HfMn2Sb2 in I4/mmm
functional: HSEsol
unit cell volume: 202.1 Å³
number of formula units Z: 2
volume per atom: 20.21 Å³

Li2CN2 in I4/mmm
functional: PET-MAD-S 1.6 (machine-learned potential)
unit cell volume: 116.7 Å³
number of formula units Z: 2

rock-salt ScO
functional: PBEsol
unit cell volume: 85.84 Å³
number of formula units Z: 4
volume per atom: 10.73 Å³

RbMnSb in P4/nmm
functional: PBE+U
unit cell volume (6 atoms): 203.1 Å³

Rb2MgO2 in Ibam
functional: PBEsol
unit cell volume: 373.7 Å³
number of atoms in the cell: 20

MgO in P42/mnm
functional: LDA
unit cell volume: 97.93 Å³
number of formula units Z: 4
volume per atom: 12.24 Å³

MoTi in Pm-3m
functional: PBE
unit cell volume: 31.84 Å³
number of atoms in the cell: 2

SrYGaO4 in I4mm
functional: MACE-MPA-0 (machine-learned potential)
unit cell volume: 181.0 Å³
number of atoms in the cell: 14

B3 BeS
functional: PBEsol
unit cell volume: 113.3 Å³
number of formula units Z: 4

CsCr2OS2 in P4/mmm
functional: PBE
unit cell volume: 119.0 Å³
number of formula units Z: 1

Ba2PtAuAl4 in Amm2
functional: PBEsol
unit cell volume (Z = 2): 385.5 Å³

KAu3Sn3 in Pmmn
functional: r²SCAN
unit cell volume (Z = 2): 340.8 Å³
volume per atom: 24.35 Å³

YLaAl2O6 in P-3m1
functional: PBE
unit cell volume: 128.8 Å³
number of formula units Z: 1

PbSiGe2 in P-4m2
functional: r²SCAN
unit cell volume: 104.0 Å³
number of formula units Z: 1

CaCu5 in P6/mmm
functional: r²SCAN
unit cell volume: 88.35 Å³
number of atoms in the cell: 6
volume per atom: 14.72 Å³

ZrHfAg in P4/nmm
functional: r²SCAN
unit cell volume: 125.3 Å³
number of atoms in the cell: 6
volume per atom: 20.88 Å³

NaCa4Ta3S12 in P21/c
functional: r²SCAN
unit cell volume: 2204 Å³
number of atoms in the cell: 80

geikielite (MgTiO3) in R-3
functional: r²SCAN
unit cell volume (hexagonal axes, 30 atoms): 306.9 Å³

AgAlSiS4 in I-4
functional: r²SCAN+rVV10
unit cell volume (Z = 2): 293.9 Å³

La4Bi2AsTe in P2/m
functional: PBEsol
unit cell volume: 262.5 Å³
number of formula units Z: 1
volume per atom: 32.81 Å³

NbMo2Se2S4 in R3m
functional: r²SCAN+rVV10
unit cell volume (hexagonal axes): 523.0 Å³
number of formula units Z: 3
volume per atom: 19.37 Å³

Ti4HfSiN2 in P-6m2
functional: HSE06
unit cell volume: 107.0 Å³
number of formula units Z: 1

CsGa3As2S2 in I-4m2
functional: r²SCAN+rVV10
unit cell volume (Z = 2): 389.4 Å³

TlHBr in Immm
functional: r²SCAN
unit cell volume: 390.2 Å³
number of atoms in the cell: 12
volume per atom: 32.51 Å³